compound	symmetry	case	method	remark	result
LaRh(010) [Cmcm]/SnO$_2$(110) [P4$_2$/mnm] interface	-	-	r2SCAN+rVV10	this method failed a lab check: work of separation	ideal work of separation (W$_{sep}$) 2.28 J/m^2
K$_2$MgTe$_4$	I$\bar{4}$2d	-	r2SCAN+rVV10	-	enthalpy of formation -0.84 eV per atom
CdAg$_6$Al	P$\bar{6}$m2	-	MACE-MPA-0 (machine-learned potential)	-	Hill-averaged shear modulus G$_H$ 24.51 GPa; isotropic Young's modulus in the Voigt–Reuss–Hill (VRH) scheme 66.60 GPa; elastic stiffness constant C$_{11}$ 109.0 GPa; elastic stiffness constant C$_{12}$ 66.79 GPa; elastic stiffness constant C$_{13}$ 55.67 GPa; elastic stiffness constant C$_{33}$ 132.4 GPa
HfZrNi$_2$	Amm2	-	r²SCAN	-	hafnium 5d occupation number per atom 3.1; centroid of the occupied Hf 5d PDOS (E$_F$ = 0) -2.37 eV; zirconium 4d occupation number per atom 3.2; centroid of the occupied Zr 4d PDOS (E$_F$ = 0) -2.33 eV; nickel 3d occupation number per atom 8.8; centroid of the occupied Ni 3d PDOS (E$_F$ = 0) -2.45 eV
Li$_{15}$Ba$_2$Al$_2$	R$\bar{3}$m	-	r2SCAN+rVV10	-	incompressibility 16 GPa
PbSnSTe	Cm	-	PBEsol	-	incompressibility 39 GPa
Bi$_2$OSe$_2$	Cmc2$_1$	-	r2SCAN+SOC	The undoped crystal's own electrons and holes change the coefficient by 10 μV/K or more up to 10¹⁸ per cm³ at 600 K and up to 10¹⁹ at 900 K, and the second set's often at heavier doping and lower temperature too. Those values, of which some even have their sign reversed, hang on the gap, and on giving electrons and holes the same relaxation time. r2SCAN usually makes a gap too narrow. HSE06 gives these bands a gap of 0.79 eV	undoped Seebeck coefficient at 300 K -463 μV K⁻¹; undoped Seebeck coefficient at 600 K -225 μV K⁻¹; undoped Seebeck coefficient at 900 K -169 μV K⁻¹
FrFe$_2$Te$_3$	Cmcm	-	r²SCAN	-	mean-field estimate of the ordering temperature 1540 K; Weiss constant θ -864 K; width of the magnon spectrum 258 meV; largest spin-wave velocity 75 km/s
Ti$_2$AlC MAX phase	P6$_3$/mmc	-	r²SCAN	-	free-carrier plasma frequency 4.0 eV; rms electron speed at E$_F$ 0.52 ×10⁶ m/s; spin-summed density of states at the Fermi energy 0.30 per eV per atom; electron–phonon mass-enhancement parameter λ 0.16; transport EPC parameter 0.18; median phonon energy weighted by α_tr²F(ω)/ω 34 meV
Mn$_2$(PO$_4$)(P$_2$O$_7$)	P$\bar{1}$	-	r2SCAN+U	-	stiffness coefficient c$_{45}$ -11.3 GPa; stiffness coefficient c$_{46}$ 0.0 GPa; stiffness coefficient c$_{56}$ -0.1 GPa
fluorite-type nickel disilicide	-	-	r²SCAN	-	λ⟨ω²⟩ 209 meV²; r2SCAN logarithmically averaged phonon energy ħω_log, with the spin-orbit coupling correction if any 20.2 meV
InVF$_3$	C2/m	-	r2SCAN+U+rVV10	-	B/G 2.00; longitudinal sound velocity 2.93 km/s; shear wave velocity 1.60 km/s; Debye-averaged speed of sound 1.79 km/s; T$_D$ 209 K; minimum phonon thermal conductivity 0.52 W/m-K
PdPt$_3$Ge$_2$	Pmc2$_1$	-	r²SCAN	-	bare plasma frequency ω$_{pl}$ 3.83 eV; root mean square (RMS) electron velocity on the Fermi surface 7.16 ×10⁵ m/s; ρ·λ 24.7 ×10⁻¹⁶ Ω m²; minimum plasma frequency 2.82 eV; ω$_p$,max 4.49 eV; ρ × λ (best axis) 18.2 ×10⁻¹⁶ Ω m²
YPd$_3$S$_4$	Pm$\bar{3}$n	(111) facet, terminated by half a plane of Y, with Pd$_3$S$_4$ beneath	r²SCAN	-	surface energy γ 0.84 J/m^2
CaPtGeSi	Cmcm	-	r²SCAN	-	incompressibility 96 GPa
BaAlV2O8	P-3m1	-	r²SCAN	-	bare plasma frequency ω$_{pl}$ 1.09 eV; root mean square (RMS) electron velocity on the Fermi surface 1.24 ×10⁵ m/s; ρ·λ 55.9 ×10⁻¹⁶ Ω m²; minimum plasma frequency 0.62 eV; ω$_p$,max 1.26 eV; ρ × λ (best axis) 43.0 ×10⁻¹⁶ Ω m²
TlNbB$_2$O$_6$	Pna2$_1$	-	r2SCAN+SOC	-	SOC-induced valence-band spin splitting 0.00 meV; conduction band spin-splitting energy 0.00 meV; conduction band spin splitting parameter α$_c$ 0.09 eV Å
Li2CrO3	C2/c	-	HSE06	-	calculated minimum direct energy gap 3.58 eV
Fe$_{13}$Co$_3$	P4/mmm	$\mathrm{Fe_{Co}}$ (q = 0) defect (site 3 of 3), 32-atom simulation cell	PBEsol	-	average DOS within approximately ±0.4 eV of the Fermi level 0.826 states/eV per atom; DOS spin polarization near E$_F$ 20.61 %; total magnetization of the cell 71.4 μ_B; highest spin magnetic moment among all atomic sites 2.479 μ_B
ZnAl$_3$O$_5$	P$\bar{1}$	-	r²SCAN	-	enthalpy of formation -2.87 eV per atom
LaScAu$_2$	P4/mmm	-	r²SCAN	-	incompressibility 91 GPa
Pb$_5$Mg$_2$Se$_2$Te$_5$	R3m	biaxially strained by +1% in the (0001) plane	HSE06	-	(0001) out-of-plane strain -0.960 %
HfV electrode on Al$_2$O$_3$	-	-	r²SCAN	a learned potential made the glass	work function of the separated electrode 3.565 eV; unrelaxed W$_{ad}$ 3.705 J/m^2
Al$_{16}$O$_{23}$	P1	-	r2SCAN+rVV10	-	net magnetic moment μ 0.00 μB per atom